Co2RuInC (space group P4/mmm) was studied in r2SCAN meta-GGA, where its magnetic moment equals 0.00 μB/formula unit.
Within r2SCAN+rVV10, CrTe₂ (space group P6₃mc, no. 186) is found to have a magnetic moment of 2.56 μB/formula unit.
Co₂PtPd₂Ni₃ (space group Pmm2, no. 25) was studied in DFT (PBEsol) (remark: another spin order may be lower), where its magnetic moment equals 7.01 μB/formula unit.
Within r2SCAN meta-GGA, Y₂GaSbO₇ (space group Imma, no. 74) is found to have a magnetic moment of 0.00 μB/formula unit.
TlCa₃F₄ (space group P4/mmm, no. 123) was studied in DFT (PBE), where its magnetic moment equals 0.00 μB/formula unit.
Within HSE06 hybrid DFT, SrMg₅N₄ (space group P3̄m1, no. 164) is found to have a magnetic moment of 0.00 μB/formula unit.
Within r2SCAN+rVV10, NaTl₂RuCl₆ (space group Fm3̄m, no. 225) is found to have a magnetic moment of 1.0 μB/formula unit.
NaYbP₂S₆ (space group P1̄, no. 2) was studied in DFT (PBE), where its magnetic moment equals 0.97 μB/formula unit.